Simulation summary

formula	space group	system	method	remark	result
Zn2CoWO6	R3	-	r2SCAN+U	-	bulk over shear modulus 2.47; longitudinal sound speed 5.89 km/s; transverse sound speed 3.02 km/s; mean sound speed 3.38 km/s; Debye temperature 457 K; minimum lattice thermal conductivity 1.4 W/(m K)
Co2Pt3Ni2	I4mm	-1.2% uniaxial strain along [110]	DFT-PBEsol	-	density of states within about 0.2 eV of the Fermi level 1.129 states/eV per atom; spin polarisation near the Fermi level -58.71 %; largest spin moment on one atom 1.919 μB; energy relative to the unstrained cell 1.225 meV/atom; uniaxial stress, positive in tension -2.636 GPa
YAG (yttrium aluminum garnet)	-	Al-site Si, site 24d at 0.38 0 0.25, in the growth that favours it most	r2SCAN with HSE06 band edges	further charges may be stable	formation energy with Fermi level at valence band top (charge +1) -4.43 eV
SrCu₂SiSe₂Te₂	C2	-	DFT (r2SCAN)	-	energy of formation -0.67 eV/atom
K₃AlP₂	P-1	Al-site Mg, site 2i at 0.35 0.22 0.57, in the growth that favours it most	r2SCAN+rVV10 with HSE06 band edges	further charges may be stable	formation energy with Fermi level in mid gap 0.39 eV
NaCdPO₄ (sodium cadmium phosphate)	I-4	+3% biaxial strain in the (100) plane	MACE-MPA-0 (machine-learned potential)	-	energy relative to the unstrained cell 6.155 meV/atom; mean in-plane stress, positive in tension 2.028 GPa
Cs₂InPu₃O₁₂	C2/m	-	r2SCAN+U	-	largest spin moment within a sphere 2.55 μB
La₂Pt₂Au₃	C2/m	-	DFT (r2SCAN)	-	electrons per atom (filled shells, La 5d) 2.1; band centre from the Fermi level (filled shells, La 5d) -3.16 eV; electrons per atom (filled shells, La 4f) 0.2; band centre from the Fermi level (filled shells, La 4f) -2.65 eV; electrons per atom (filled shells, Pt 5d) 9.0; band centre from the Fermi level (filled shells, Pt 5d) -3.25 eV